Simulation summary

Q: What does DFT (r2SCAN) give for BaCuIn4 (Cmcm)?
A: The elastic constant C44 is 21.5 GPa, the elastic constant C55 is 37.6 GPa and the elastic constant C66 is 23.6 GPa.

Task: estimate the r2SCAN+U result for Rb₂GaPuCl₆ (P2₁/c).
Answer: Rb 4p orbital occupancy per atom 6.0, barycentre of the filled part of the Rb 4p band referenced to the valence band edge E_v -10.14 eV, Ga 4s orbital occupancy per atom 1.9, barycentre of the filled part of the Ga 4s band referenced to the valence band edge E_v -2.96 eV, Ga 4p orbital occupancy per atom 0.8 and Pu 6d orbital occupancy per atom 1.8

Task: estimate the DFT (r2SCAN) result for CaLaAgZn (F-43m).
Answer: volume-normalized absorption cross section of a small nanosphere in water (400–700 nm) 31 μm²/μm³ and volume-normalized absorption cross section of a small nanosphere in water (700–1350 nm) 8.4 μm²/μm³

Q: What does DFT (r2SCAN) give for Zr₄N₃ (C2/m)?
A: The B_0 is 210 GPa.

Task: estimate the hybrid DFT (HSE06) result for Sr₂Sn (Pnma).
Answer: heat of formation -0.7 eV atom⁻¹

Q: What does hybrid DFT (HSE06) give for ordered ZnS₀.₅Se₀.₅ (I-42d) (under biaxial strain of +1% in the (110) plane) (remark: without LO-TO splitting)?
A: The top zone-centre optical mode is 301 cm⁻¹.

Task: estimate the DFT (r2SCAN) result for Sr₂AgGaF₈ (C2/m).
Answer: heat of formation -3.2 eV atom⁻¹

Task: estimate the DFT (r2SCAN) result for RbAcNb₂O₇ (P4/mmm).
Answer: heat of formation -3.1 eV atom⁻¹

Task: estimate the DFT (r2SCAN) result for SrCuZnGe2 (I-4m2).
Answer: ε″ (interband, 0.5 eV) 12, ε″ (interband, 0.75 eV) 15, ε″ (interband, 1 eV) 9.7, ε″ (interband, 1.25 eV) 9.6, ε″ (interband, 1.5 eV) 19 and ε″ (interband, 2 eV) 15

Task: estimate the DD-r2SCANH result for LuAgMo₂O₈ (P-3m1).
Answer: computed E_g (direct) 6.547 eV
Measurements on LuAgMo2O8 (scheelite-type, I41/a) find a band gap of 3.08 eV.

Task: estimate the r2SCAN+rVV10 with HSE06 band edges result for a Sn-on-In substitution in chalcopyrite-ordered In₀.₅Ga₀.₅As (remark: further charges may be stable).
Answer: charge-state transition level (+1/0) referenced to the VBM 0.86 eV and charge-state transition level (+1/0) under the CBM 0.00 eV

Q: What does DD-RSH-CAM give for Mg on Lu's site in scheelite-type LuVO4 (I41/a)?
A: The charge-state transition level (+1/−1) referenced to the VBM is 1.67 eV and the charge-state transition level (+1/−1) under the CBM is 3.70 eV.

Task: estimate the r2SCAN+rVV10 result for Sr2InSb2F (P42/mcm).
Answer: heat of formation -1.6 eV atom⁻¹

Task: estimate the r2SCAN+rVV10 result for RbPbIrBr₆ (P-31c).
Answer: energy above hull (E_hull) 88 meV atom⁻¹, cohesive energy 3.17 eV atom⁻¹, ρ_calc 5.08 g/cm^3 and formation energy per atom including spin-orbit coupling -0.867 eV atom⁻¹

Task: estimate the TM result for BaCuAs₂ (Cmcm) (under biaxial strain of -0.5% in the (001) plane).
Answer: computed E_g 0.0 eV

Q: What does anisotropic Eliashberg theory in r2SCAN give for CaRu₂Si₂ (I4/mmm)?
A: The superconducting transition temperature from anisotropic Eliashberg theory with the r2SCAN functional is 0.0 K.

Q: What does DFT (r2SCAN) give for CaLa₈Ru₄ (C2/m)?
A: The EFG tensor eigenvalue V_zz for Ca is 0.72 ×10²¹ V/m², the Ca-site field-gradient asymmetry parameter is 0.73, the abs(C_Q) for Ca is 0.707 MHz and the Ca NQR frequency ν_NQR (highest line) is 0.143 MHz.

Q: What does DFT (PBEsol) give for CaVZnF₆ (P312)?
A: The atomic volume is 13 Å³ per atom.

Q: What does r2SCAN+U+rVV10 give for NiIrCl₆ (P-31c)?
A: The average QTAIM atomic volume of Ni is 9.9 Å^3, the average QTAIM atomic volume of Ir is 14.0 Å^3 and the average QTAIM atomic volume of Cl is 24.9 Å^3.

Q: What does r2SCAN+rVV10 give for Al₅As₃Se₃ (Cm)?
A: The ρ_calc is 3.82 g/cm^3, the signed distance to the hull of all other phases (positive above) is 25 meV atom⁻¹ and the cohesive energy is 4.03 eV atom⁻¹.

Task: estimate the DFT (r2SCAN) result for LaNb(PO4)2(SO4) (Cc).
Answer: m_e* 6.60 m_0

Task: estimate the r2SCAN+rVV10 result for RbBaUSe4 (I4mm).
Answer: barycentre of the filled part of the U 5f band referenced to the valence band edge E_v -0.92 eV, Se 4p orbital occupancy per atom 4.7 and barycentre of the filled part of the Se 4p band referenced to the valence band edge E_v -1.77 eV

Q: What does DFT (r2SCAN) give for Zr₂Ti₃Al (P-62c)?
A: The unscreened Drude plasma frequency ħω_p is 2.11 eV, the lowest principal unscreened plasma frequency is 1.77 eV, the lowest plasmon energy ħω_pl is 16.53 eV, the solar absorptance at zero transmittance is 42 %, the visible transmittance T_vis at a film thickness of 10 nm is 17 % and the width of the hyperbolic frequency range is 0.00 eV.

Q: What does hybrid DFT (HSE06) give for N on O's site in amorphous HfAl2O5 (mean over sites) (remark: this method missed its lab check; a learned potential made the glass)?
A: The 0 → -1 charge transition level above the valence band top, atoms fixed in the relaxed structure of charge state 0 is 3.76 eV, the vertical defect level below E_c, charge state 0 to -1 is 1.97 eV, the -1 → 0 charge transition level above the valence band top, atoms fixed in the relaxed structure of charge state -1 is 0.58 eV and the vertical defect level below E_c, charge state -1 to 0 is 5.15 eV.